Computed values

delafossite YCuO2 [R-3m] | optB86b-vdW | magnetic moment 0.00 μB/formula unit